Computed values

Formula; Space group; Functional; Remark; Result
trigonal MgZr3N; P3m1, #156; r2SCAN meta-GGA; the magnetic order is undecided; net moment 0.13 μB/formula unit
tetragonal V5Mn4Fe2; P4/mmm, #123; r2SCAN meta-GGA; -; net moment m per formula unit 4.20 Bohr magnetons